Computed values

## 4H-SiC, sulfur-for-carbon substitution next to a silicon-on-carbon antisite
HSE06 results
remark: shallow levels aren't counted
highest stable charge: 2 e
lowest stable charge: 0 e

## alpha-Al2O3 (space group R-3c), La on Al's site next to interstitial Cu
HSE06 results
remark: La_Al–Cu_i(+4) may not be converged; shallow levels aren't counted
highest stable charge: 4 e